Calculated properties

r²SCAN run on GdTaO3 (P21) finished: magnetic moment = 0.00 μB/formula unit
r²SCAN run on RuPt2P6 (No. 162) finished: magnetic moment = 0.00 μB/formula unit
r²SCAN run on YNi4Ge (No. 187) finished: magnetic moment = 0.00 μB/formula unit
r²SCAN run on silver metagermanate (No. 36) finished: magnetic moment = 0.00 μB/formula unit
r²SCAN run on La3Ir9Ge4Si2 (No. 189) finished: magnetic moment = 0.00 μB/formula unit
r²SCAN run on BaPtRuO6 (No. 149) finished: magnetic moment = 2.00 μB/formula unit
GGA-PBE run on Eu3LuHg2Cd2 (No. 115) (remark: another spin order may be lower) finished: magnetic moment = 21.11 μB/formula unit
r²SCAN run on TaVMn4Ga2 (I4/mmm) (remark: doubtful; another spin order may be lower) finished: magnetic moment = 8.20 μB/formula unit
WC run on Nb10FeRe (No. 139) (remark: another spin order may be lower) finished: magnetic moment = 0.52 μB/formula unit
r²SCAN+rVV10 run on BaZr2TeS3 (No. 139) finished: magnetic moment = 0.00 μB/formula unit
r²SCAN run on BaSrMn2F12 (No. 166) (remark: another spin order may be lower) finished: magnetic moment = 6.00 μB/formula unit
r²SCAN run on LiHg (No. 225) finished: magnetic moment = 0.00 μB/formula unit
r²SCAN+rVV10 run on MnAu3Ga (No. 11) (remark: another spin order may be lower) finished: magnetic moment = 4.35 μB/formula unit
rVV10 run on Hf2SnV2Se10 (No. 164) (remark: another spin order may be lower) finished: magnetic moment = 2.24 μB/formula unit
r²SCAN+rVV10 run on Ag2HgAs2 (Cmcm) finished: magnetic moment = 0.00 μB/formula unit
r²SCAN+rVV10 run on Ruddlesden-Popper Ba3Zr2S7 (No. 139) finished: magnetic moment = 0.00 μB/formula unit